DFT results

We ran DFT (r2SCAN) on Na₃CaMg₃AlF₁₄ (space group R3̄m) (300 K) and found that its wavenumber below which vibrational modes carry 50% of the heat current is 80 cm^-1 and its wavenumber below which vibrational modes carry 90% of the heat current is 396 cm^-1. When Al₂Se₃ (space group Imm2) (600 K) is calculated with r²SCAN+rVV10, the wavenumber below which vibrational modes carry 50% of the heat current is 55 cm^-1 and the wavenumber below which vibrational modes carry 90% of the heat current is 122 cm^-1. We ran r²SCAN+rVV10 on InBr3 (space group C2/m) (at 600 K) and found that its wavenumber below which vibrational modes carry 50% of the heat current is 29 cm^-1 and its wavenumber below which vibrational modes carry 90% of the heat current is 78 cm^-1. When BaMn2O4 (space group P21/m) (at 600 K) is calculated with r²SCAN+U, the wavenumber below which vibrational modes carry 50% of the heat current is 120 cm^-1 and the wavenumber below which vibrational modes carry 90% of the heat current is 418 cm^-1. When GdBi₂O₄Br (space group P4/mmm) (600 K) is calculated with DFT (r2SCAN), the wavenumber below which vibrational modes carry 50% of the heat current is 55 cm^-1 and the wavenumber below which vibrational modes carry 90% of the heat current is 307 cm^-1. We ran DFT (r2SCAN) on perovskite SrIrO₃ (space group Pnma) (300 K) and found that its wavenumber below which vibrational modes carry 50% of the heat current is 60 cm^-1 and its wavenumber below which vibrational modes carry 90% of the heat current is 190 cm^-1. When Zn₂GeS₄ (space group I4̄2m) (300 K) is calculated with DFT (r2SCAN), the wavenumber below which vibrational modes carry 50% of the heat current is 47 cm^-1 and the wavenumber below which vibrational modes carry 90% of the heat current is 78 cm^-1. When ScSeS (space group C2/m) (300 K) is calculated with DFT (r2SCAN), the wavenumber below which vibrational modes carry 50% of the heat current is 60 cm^-1 and the wavenumber below which vibrational modes carry 90% of the heat current is 165 cm^-1. We ran r²SCAN+rVV10 on Sr₅P₈ (space group C2/m) (300 K) and found that its wavenumber below which vibrational modes carry 50% of the heat current is 59 cm^-1 and its wavenumber below which vibrational modes carry 90% of the heat current is 122 cm^-1. We ran DFT (r2SCAN) on Ta₂Ir₂GaSb (space group I4̄2d) (300 K) and found that its wavenumber below which vibrational modes carry 50% of the heat current is 68 cm^-1 and its wavenumber below which vibrational modes carry 90% of the heat current is 136 cm^-1. We ran r²SCAN+U on MnCO3 (space group P2/c) (at 300 K) and found that its wavenumber below which vibrational modes carry 50% of the heat current is 72 cm^-1 and its wavenumber below which vibrational modes carry 90% of the heat current is 221 cm^-1. We ran DFT (r2SCAN) on NaPr2(SO4)2F3 (space group C2/c) (at 300 K) and found that its wavenumber below which vibrational modes carry 50% of the heat current is 56 cm^-1 and its wavenumber below which vibrational modes carry 90% of the heat current is 164 cm^-1. We ran DFT (r2SCAN) on Ge₂B₂O₅ (space group P1) (300 K) and found that its wavenumber below which vibrational modes carry 50% of the heat current is 40 cm^-1 and its wavenumber below which vibrational modes carry 90% of the heat current is 97 cm^-1. We ran r²SCAN+U on CrMoF₆ (space group R3̄) (300 K) and found that its wavenumber below which vibrational modes carry 50% of the heat current is 65 cm^-1 and its wavenumber below which vibrational modes carry 90% of the heat current is 179 cm^-1. We ran DFT (r2SCAN) on Al2S3 (space group I41/amd) (at 300 K) and found that its wavenumber below which vibrational modes carry 50% of the heat current is 64 cm^-1 and its wavenumber below which vibrational modes carry 90% of the heat current is 173 cm^-1. We ran r²SCAN+rVV10 on CaMg2SbAs (space group P3m1) (at 300 K) and found that its wavenumber below which vibrational modes carry 50% of the heat current is 54 cm^-1 and its wavenumber below which vibrational modes carry 90% of the heat current is 121 cm^-1. When VSb₂Se₄ (space group C2/m) (300 K) is calculated with r²SCAN+rVV10, the wavenumber below which vibrational modes carry 50% of the heat current is 34 cm^-1 and the wavenumber below which vibrational modes carry 90% of the heat current is 93 cm^-1. When AlCr₂VO₆ (space group R3) (600 K) is calculated with r²SCAN+U, the wavenumber below which vibrational modes carry 50% of the heat current is 117 cm^-1 and the wavenumber below which vibrational modes carry 90% of the heat current is 265 cm^-1. When SrSi₆N₈ (space group Imm2) (300 K) is calculated with DFT (r2SCAN), the wavenumber below which vibrational modes carry 50% of the heat current is 188 cm^-1 and the wavenumber below which vibrational modes carry 90% of the heat current is 421 cm^-1. We ran r²SCAN+rVV10 on Ca₂GaSbSe₅ (space group Cmc2₁) (300 K) and found that its wavenumber below which vibrational modes carry 50% of the heat current is 40 cm^-1 and its wavenumber below which vibrational modes carry 90% of the heat current is 127 cm^-1. We ran DFT (r2SCAN) on ThFeAsN (space group P4/nmm) (600 K) and found that its wavenumber below which vibrational modes carry 50% of the heat current is 64 cm^-1 and its wavenumber below which vibrational modes carry 90% of the heat current is 414 cm^-1. We ran DFT (r2SCAN) on Sr₂InGaO₅ (space group Cmc2₁) (300 K) and found that its wavenumber below which vibrational modes carry 50% of the heat current is 65 cm^-1 and its wavenumber below which vibrational modes carry 90% of the heat current is 184 cm^-1. When AuAsSe (space group Cm) (300 K) is calculated with r²SCAN+rVV10, the wavenumber below which vibrational modes carry 50% of the heat current is 46 cm^-1 and the wavenumber below which vibrational modes carry 90% of the heat current is 77 cm^-1. When Ba₃Hf₂ZrO₉ (space group P3̄m1) (600 K) is calculated with DFT (r2SCAN), the wavenumber below which vibrational modes carry 50% of the heat current is 95 cm^-1 and the wavenumber below which vibrational modes carry 90% of the heat current is 305 cm^-1. We ran r²SCAN+rVV10 on Cu₂CdGeTeSe₃ (space group Cm) (300 K) and found that its wavenumber below which vibrational modes carry 50% of the heat current is 27 cm^-1 and its wavenumber below which vibrational modes carry 90% of the heat current is 71 cm^-1. We ran DFT (r2SCAN) on K2CdPb (space group Cmcm) (at 300 K) and found that its wavenumber below which vibrational modes carry 50% of the heat current is 21 cm^-1 and its wavenumber below which vibrational modes carry 90% of the heat current is 80 cm^-1. When Ti₃Sn₇O₂₀ (space group Cmmm) (600 K) is calculated with DFT (r2SCAN), the wavenumber below which vibrational modes carry 50% of the heat current is 88 cm^-1 and the wavenumber below which vibrational modes carry 90% of the heat current is 202 cm^-1. We ran DFT (r2SCAN) on CuCd2GaS4 (space group Cm) (at 300 K) and found that its wavenumber below which vibrational modes carry 50% of the heat current is 34 cm^-1 and its wavenumber below which vibrational modes carry 90% of the heat current is 81 cm^-1. When Ca₂GaAlO₅ (space group Ima2) (600 K) is calculated with DFT (r2SCAN), the wavenumber below which vibrational modes carry 50% of the heat current is 76 cm^-1 and the wavenumber below which vibrational modes carry 90% of the heat current is 457 cm^-1. We ran DFT (r2SCAN) on K₂AuPO₄ (space group P2₁/m) (300 K) and found that its wavenumber below which vibrational modes carry 50% of the heat current is 30 cm^-1 and its wavenumber below which vibrational modes carry 90% of the heat current is 125 cm^-1. We ran r²SCAN+rVV10 on CdInSbTe (space group R3m) (at 600 K) and found that its wavenumber below which vibrational modes carry 50% of the heat current is 27 cm^-1 and its wavenumber below which vibrational modes carry 90% of the heat current is 64 cm^-1. We ran DFT (r2SCAN) on Ba₂YCu₅S₆ (space group C2/m) (300 K) and found that its wavenumber below which vibrational modes carry 50% of the heat current is 38 cm^-1 and its wavenumber below which vibrational modes carry 90% of the heat current is 101 cm^-1.